PaHSeBr in No. 160 by r2SCAN+rVV10 -> exfoliation energy 18.4 meV/Å^2, E_exf 61 meV/atom, N(EF) of the monolayer 0.45 per eV per atom, electrostatic potential step across the monolayer 1.10 eV
Y4As3 in No. 166 by r2SCAN+rVV10 -> exfoliation energy 112.9 meV/Å^2, E_exf 231 meV/atom, N(EF) of the monolayer 0.29 per eV per atom, Φ_monolayer 3.35 eV, layer thickness between outermost atomic planes 9.77 angstrom
As2Te2S in R-3m by r2SCAN+D4 -> exfoliation energy 17.2 meV/Å^2, exfoliation energy without dispersion correction 5.47 meV/Å^2
Sr2CuO2Br2 in I4/mmm by r2SCAN+rVV10 -> exfoliation energy 19.6 meV/Å^2, E_exf 44 meV/atom, ionisation energy I of the free-standing layer 6.01 eV, monolayer EA 5.45 eV
TaTeS in P21/m by r2SCAN+rVV10 -> exfoliation energy 23.3 meV/Å^2, E_exf 87 meV/atom, interlayer binding energy for an energetically more favourable stacking 24.3 meV/Å^2, N(EF) of the monolayer 0.38 per eV per atom, Φ_monolayer 5.29 eV